DFT results

formula & space group & method & result \\
\hline
Mg3Pt2Au & P4/mmm & PET-OMAD-S (machine-learned potential) & unit cell volume 95.58 Å³; number of atoms in the cell 6 \\
hexagonal SrPt3Cu2 & P6/mmm, hexagonal & TM & unit cell volume 102.8 Å³; number of atoms in the cell 6 \\
Nb6AsP5 & Imm2 & PET-OMAD-S (machine-learned potential) & unit cell volume 380.2 Å³; number of formula units Z 2 \\
tetragonal Sc3CoIn2 & P4/mmm, tetragonal & DFT-PBEsol & unit-cell volume 115.6 Å³; number of formula units Z 1; volume per atom 19.27 Å³ \\